Simulation summary

According to GGA-PBEsol, Zn<sub>3</sub>PbSSe<sub>3</sub> in No. 156 has a volume of the unit cell of 196.4 Å³ and a number of formula units Z of 1. At the r²SCANh level, GaLaTe<sub>2</sub> in No. 11 shows a unit cell volume (8 atoms) of 238.8 Å³. According to LDA, NbHfC<sub>2</sub> in No. 166 has a unit cell volume (hexagonal axes) of 136.5 Å³, a number of formula units Z of 3 and a volume per atom of 11.37 Å³. At the AM05 level, CaAu2SiSTe3 in Cm shows a unit cell volume of 445.9 Å³, a number of formula units Z of 2 and a volume per atom of 27.87 Å³.